Computed values

| Compound | Symmetry | Functional | Result |
|---|---|---|---|
| MgPt2In | I4/mmm | PET-OMat-S (machine-learned potential) | cell volume 135.6 Å³; number of atoms in the cell 8 |
| rock salt SrSe | Fm-3m | r2SCAN+D4 | cell volume 244.8 Å³; number of formula units Z 4 |
| Pd5Pt5In2 | C2/m | DFT (r2SCAN) | cell volume 377.3 Å³; number of formula units Z 2 |
| Cs3BP2 | C2/c | r2SCAN+rVV10 | cell volume 864.5 Å³; number of formula units Z 4; volume per atom 36.02 Å³ |